Zr3Ti2Zn (space group P4/mmm)
functional: r²SCAN
cell volume: 118.9 Å³
number of formula units Z: 1
volume per atom: 19.81 Å³

NaAsF4 (space group #31)
functional: GGA-PBEsol
cell volume (12 atoms): 145.7 Å³
volume per atom: 12.14 Å³

ThNiSi (space group I41md)
functional: SevenNet-0 (machine-learned potential)
cell volume: 234.3 Å³
number of formula units Z: 4

C26H19N3O6 (space group #5)
functional: r2SCAN+rVV10
cell volume: 1070 Å³
number of atoms in the cell: 108